Simulation summary

We ran drift-diffusion with the PBEsol barrier (HSE06 oxide band edges) on the TiC-gated HfO$_2$/SiO$_2$ bilayer (1.8 nm/0.7 nm) containing 1 cap-plane Al, 2 oxygen-plane N and 4 contact-plane Al atoms and found that its threshold voltage V$_{th}$ is 0.314 V and its number of channel carriers per unit area is 5.79 10¹²/cm².